Formula; Space group; Functional; Result
Mo2C (molybdenum hemicarbide); P-31m; GGA-PBEsol; "unit cell volume 110.0 Å³; number of formula units Z 3"
Y2ScGaN4; Pmm2; r²SCAN; "unit cell volume 101.3 Å³; number of atoms in the cell 8"
L21 Cu2NiSn; -; OFR2; unit cell volume (Z = 4) 213.0 Å³
PbBe2Ge2; P4/nmm; DFT-LDA; "conventional cell volume 162.2 Å³; number of formula units Z 2"